First-principles data

- AlZnAg₂Mg (No. 156): r2SCAN meta-GGA mean atoms-in-molecules (AIM) charge on Mg 1.57 e, mean atoms-in-molecules (AIM) charge on Ag -1.32 e, mean atoms-in-molecules (AIM) charge on Zn 0.06 e, mean atoms-in-molecules (AIM) charge on Al 1.02 e
- Ga₄Pt₃ScLa₂ (No. 115): r2SCAN meta-GGA mean atoms-in-molecules (AIM) charge on La 1.59 e, mean atoms-in-molecules (AIM) charge on Sc 1.48 e, mean atoms-in-molecules (AIM) charge on Pt -1.56 e, mean atoms-in-molecules (AIM) charge on Ga 0.00 e
- HoCu2Si2 (I4/mmm): r2SCAN meta-GGA mean atoms-in-molecules (AIM) charge on Ho 1.62 e, mean atoms-in-molecules (AIM) charge on Cu -0.32 e, mean atoms-in-molecules (AIM) charge on Si -0.49 e
- In₃LiF₆ (No. 225): r2SCAN meta-GGA mean atoms-in-molecules (AIM) charge on Li 0.93 e, mean atoms-in-molecules (AIM) charge on In 1.35 e, mean atoms-in-molecules (AIM) charge on F -0.83 e
- La2CuZn4Si3 (P-4m2): r2SCAN meta-GGA mean atoms-in-molecules (AIM) charge on La 1.48 e, mean atoms-in-molecules (AIM) charge on Cu -0.38 e, mean atoms-in-molecules (AIM) charge on Zn -0.07 e, mean atoms-in-molecules (AIM) charge on Si -0.76 e
- TlNaCs₂F₆ (No. 225): r2SCAN meta-GGA mean atoms-in-molecules (AIM) charge on Cs 0.92 e, mean atoms-in-molecules (AIM) charge on Na 0.91 e, mean atoms-in-molecules (AIM) charge on Tl 1.89 e, mean atoms-in-molecules (AIM) charge on F -0.77 e
- ScPb₂CsBr₈ (No. 2): r²SCAN+rVV10 mean atoms-in-molecules (AIM) charge on Cs 0.87 e, mean atoms-in-molecules (AIM) charge on Pb 1.20 e, mean atoms-in-molecules (AIM) charge on Sc 1.92 e, mean atoms-in-molecules (AIM) charge on Br -0.65 e
- Pt₄Pd₅V (No. 12): r2SCAN meta-GGA mean atoms-in-molecules (AIM) charge on V 1.30 e, mean atoms-in-molecules (AIM) charge on Pd -0.03 e, mean atoms-in-molecules (AIM) charge on Pt -0.28 e
- Rh₂La₃Ge₇ (No. 65): r2SCAN meta-GGA mean atoms-in-molecules (AIM) charge on La 1.50 e, mean atoms-in-molecules (AIM) charge on Rh -0.92 e, mean atoms-in-molecules (AIM) charge on Ge -0.38 e
- Ga₅Fe₂Zr₄ (No. 10): r2SCAN meta-GGA mean atoms-in-molecules (AIM) charge on Zr 1.33 e, mean atoms-in-molecules (AIM) charge on Fe -0.95 e, mean atoms-in-molecules (AIM) charge on Ga -0.68 e
- ZrRuTe (F-43m): r2SCAN meta-GGA mean atoms-in-molecules (AIM) charge on Zr 1.55 e, mean atoms-in-molecules (AIM) charge on Ru -1.05 e, mean atoms-in-molecules (AIM) charge on Te -0.50 e
- VScLiCl₆ (No. 163): r²SCAN+U mean atoms-in-molecules (AIM) charge on Li 0.93 e, mean atoms-in-molecules (AIM) charge on Sc 2.02 e, mean atoms-in-molecules (AIM) charge on V 1.46 e, mean atoms-in-molecules (AIM) charge on Cl -0.73 e
- CrLaOS₂ (No. 62): r2SCAN meta-GGA mean atoms-in-molecules (AIM) charge on La 2.05 e, mean atoms-in-molecules (AIM) charge on Cr 1.49 e, mean atoms-in-molecules (AIM) charge on O -1.30 e, mean atoms-in-molecules (AIM) charge on S -1.12 e
- Cs3ScAs2 (Ibam): r²SCAN+rVV10 mean atoms-in-molecules (AIM) charge on Cs 0.68 e, mean atoms-in-molecules (AIM) charge on Sc 1.62 e, mean atoms-in-molecules (AIM) charge on As -1.84 e
- AmBa₂SbO₆ (No. 148): r2SCAN meta-GGA mean atoms-in-molecules (AIM) charge on Ba 1.58 e, mean atoms-in-molecules (AIM) charge on Am 2.06 e, mean atoms-in-molecules (AIM) charge on Sb 3.01 e, mean atoms-in-molecules (AIM) charge on O -1.37 e
- Cu₃PtSc₄ (No. 166): r2SCAN meta-GGA mean atoms-in-molecules (AIM) charge on Sc 1.55 e, mean atoms-in-molecules (AIM) charge on Pt -2.30 e, mean atoms-in-molecules (AIM) charge on Cu -1.30 e
- RuScLa (No. 129): r2SCAN meta-GGA mean atoms-in-molecules (AIM) charge on La 0.96 e, mean atoms-in-molecules (AIM) charge on Sc 1.36 e, mean atoms-in-molecules (AIM) charge on Ru -2.31 e
- In₅Ir₂Y (No. 71): r2SCAN meta-GGA mean atoms-in-molecules (AIM) charge on Y 1.81 e, mean atoms-in-molecules (AIM) charge on Ir -1.59 e, mean atoms-in-molecules (AIM) charge on In 0.27 e
- Mo₃Nb₆Ta (No. 11): r2SCAN meta-GGA mean atoms-in-molecules (AIM) charge on Ta -0.10 e, mean atoms-in-molecules (AIM) charge on Nb 0.33 e, mean atoms-in-molecules (AIM) charge on Mo -0.62 e
- IrLu₂Li (No. 225): r2SCAN meta-GGA mean atoms-in-molecules (AIM) charge on Li 0.81 e, mean atoms-in-molecules (AIM) charge on Lu 1.30 e, mean atoms-in-molecules (AIM) charge on Ir -3.42 e
- potassium fluorotantalate (No. 62): r2SCAN meta-GGA mean atoms-in-molecules (AIM) charge on K 0.92 e, mean atoms-in-molecules (AIM) charge on Ta 3.27 e, mean atoms-in-molecules (AIM) charge on F -0.73 e
- FeNi₃Li₃O₈ (No. 2): r²SCAN+U mean atoms-in-molecules (AIM) charge on Li 0.91 e, mean atoms-in-molecules (AIM) charge on Ni 1.46 e, mean atoms-in-molecules (AIM) charge on Fe 1.90 e, mean atoms-in-molecules (AIM) charge on O -1.13 e
- Ga₂Ni₂YLa (No. 164): r2SCAN meta-GGA mean atoms-in-molecules (AIM) charge on La 1.46 e, mean atoms-in-molecules (AIM) charge on Y 1.65 e, mean atoms-in-molecules (AIM) charge on Ni -0.93 e, mean atoms-in-molecules (AIM) charge on Ga -0.63 e
- Sr₂KF₆ (No. 71): r2SCAN meta-GGA mean atoms-in-molecules (AIM) charge on K 0.91 e, mean atoms-in-molecules (AIM) charge on Sr 1.72 e, mean atoms-in-molecules (AIM) charge on F -0.72 e
- LiBaScCl6 (P-31c): r²SCAN+rVV10 mean atoms-in-molecules (AIM) charge on Li 0.91 e, mean atoms-in-molecules (AIM) charge on Ba 1.66 e, mean atoms-in-molecules (AIM) charge on Sc 2.03 e, mean atoms-in-molecules (AIM) charge on Cl -0.77 e
- Hg2CdO2(SeO4) (P-1): r2SCAN meta-GGA mean atoms-in-molecules (AIM) charge on Hg 1.05 e, mean atoms-in-molecules (AIM) charge on Cd 1.42 e, mean atoms-in-molecules (AIM) charge on Se 2.95 e, mean atoms-in-molecules (AIM) charge on O -1.08 e
- Tl₂NaAsI₆ (No. 146): r²SCAN+rVV10 mean atoms-in-molecules (AIM) charge on Na 0.86 e, mean atoms-in-molecules (AIM) charge on Tl 0.64 e, mean atoms-in-molecules (AIM) charge on As 0.69 e, mean atoms-in-molecules (AIM) charge on I -0.47 e
- C14H11N2NdO11 (P-1): r²SCAN+rVV10 mean atoms-in-molecules (AIM) charge on N -1.32 e, mean atoms-in-molecules (AIM) charge on H 0.45 e, mean atoms-in-molecules (AIM) charge on Nd 2.33 e, mean atoms-in-molecules (AIM) charge on C 0.66 e, mean atoms-in-molecules (AIM) charge on O -1.27 e
- InSr₂F₇ (No. 14): r2SCAN meta-GGA mean atoms-in-molecules (AIM) charge on Sr 1.74 e, mean atoms-in-molecules (AIM) charge on In 2.19 e, mean atoms-in-molecules (AIM) charge on F -0.81 e
- Fe3Pt (Cmcm): r2SCAN meta-GGA mean atoms-in-molecules (AIM) charge on Fe 0.36 e, mean atoms-in-molecules (AIM) charge on Pt -1.07 e
- Hf₄InS₈ (No. 166): r²SCAN+rVV10 mean atoms-in-molecules (AIM) charge on In 0.85 e, mean atoms-in-molecules (AIM) charge on Hf 2.16 e, mean atoms-in-molecules (AIM) charge on S -1.19 e
- ordered Pt₂Sn₀.₅Si₀.₅ (No. 166): r2SCAN meta-GGA mean atoms-in-molecules (AIM) charge on Pt -0.69 e, mean atoms-in-molecules (AIM) charge on Sn 0.99 e, mean atoms-in-molecules (AIM) charge on Si 1.78 e